DFT results

* LuAsO<sub>3</sub> in R-3c: r²SCAN unit cell volume (hexagonal axes, Z = 6) 415.1 Å³, volume per atom 13.84 Å³
* Na2CoIrS4 in R-3m: r²SCAN+rVV10 unit cell volume (hexagonal axes, 24 atoms) 403.7 Å³